First-principles data

mBJ run on RbCuMnS2 (I-4m2) (remark: other calculations of this phase find no net moment) finished: net magnetic moment = 5.0 μB per formula unit
BEEF-vdW run on Co2Al (P63/mmc) (remark: another spin order may be lower) finished: net moment = 1.93 μB/formula unit
DFT (r2SCAN) run on Sc6InS3 (P21/m) finished: magnetic moment per formula unit = 0.00 μB
PBEsol+SOC run on MgVI4 (R-3m) finished: net moment per formula unit = 3.00 μB